Calculated properties

* NaSrP [F-43m]: r2SCAN cell volume 348.7 Å³, number of atoms in the cell 12, volume per atom 29.06 Å³
* β-Y<sub>2</sub>Si<sub>2</sub>O<sub>7</sub> [C2/m]: PET-MAD-S 1.6 (machine-learned potential) cell volume 286.9 Å³, number of atoms in the cell 22
* lead germanide (PbGe<sub>9</sub>) [Cm]: HSE06 unit cell volume 489.9 Å³, number of atoms in the cell 20
* bismuth tin selenide (Bi<sub>4</sub>SnSe<sub>4</sub>) [C2/m]: r2SCAN cell volume V 578.3 Å³, number of formula units Z 2
* intermetallic Ti<sub>3</sub>Mo<sub>2</sub>Rh [P4/mmm]: PET-OMat-S (machine-learned potential) unit cell volume (Z = 1) 92.95 Å³
* cesium copper zirconium selenide (CsCuZrSe<sub>3</sub>) [Cmcm]: r²SCAN+rVV10 cell volume V (Z = 4) 632.2 Å³
* iron titanium silicide (FeTi<sub>2</sub>Si<sub>2</sub>) [P4/mbm]: MACE-MPA-0 (machine-learned potential) cell volume V 139.3 Å³, number of atoms in the cell 10
* yttrium indium bismuth oxide (Y<sub>6</sub>InBiO<sub>2</sub>) [Fm-3m]: TPSS unit cell volume 872.8 Å³, number of formula units Z 4